{"formula": "LiH (100)/BaF₂ (110) interface", "xc": "r2SCAN+rVV10", "work of separation [J/m²]": 0.39, "shortest distance across [Å]": 1.88, "interface dipole [eV]": 1.19}